Crystal; Space group; Case; Functional; Energy of formation [eV/atom]; observed
monoclinic Y2IrO6; P2_1/c; -; DFT (r2SCAN); -2.47; -
Ti4H7F; P-43m; -; SevenNet-0 (machine-learned potential); -0.77; -
orthorhombic Li2(OH)At; Pnma; -; DFT (r2SCAN); -1.48; -
monoclinic C6H7ClN2O3; P2_1/c; -; r2SCAN+rVV10; -0.24; -
tetragonal CrMn2Al5; I4/mmm; -; DFT-PBEsol; -0.16; -
triclinic ZnSiO3; P-1; -; BEEF-vdW; -2.14; ZnSiO3 (phase not stated): formation enthalpy = -294.6 kcal/mol, or -2.555 eV/atom (298 K)
orthorhombic LaY4S6; Cmcm; -; DFT (r2SCAN); -2.38; -
orthorhombic MnCo3; Immm; -; DFT (r2SCAN); -0.12; -
trigonal PbGe2O6; P-31m; -; DFT (r2SCAN); -1.54; -
CaAl2Ga2O7; C2/c; random alloy; DFT (r2SCAN); -2.81; -
monoclinic Na4Mg4Pb3; C2/m; -; DFT (r2SCAN); -0.21; -
tetragonal Ag2RhIn; P4/mmm; -; DFT (r2SCAN); -0.15; -